Simulation summary

With r²SCAN+rVV10, we obtain for CrSbTe₃ (space group Pnma) an unsigned on-site spin magnetic moment (Cr, w/ SOC) of 3.17 Bohr magnetons.